Computed values

cubic ZrRu2Zn [Fm-3m] by r2SCAN+rVV10 → density ρ 9.85 g/cm³, energy relative to the most stable decomposition products 110 meV atom⁻¹, cohesive energy (E_coh) 5.57 eV per atom, total density of states (TDOS) at EF 1.26 per eV per atom
orthorhombic Ni5Ga3Sn2 [Cmcm] by DFT-r2SCAN → ΔHf -0.30 eV per atom
triclinic Pb3I5Br [P-1] by DFT-PBE → mean atomic volume 66.7 Å^3/atom
Zr2BI2 [P-3m1] by DFT (LDA) → ΔHf -0.91 eV per atom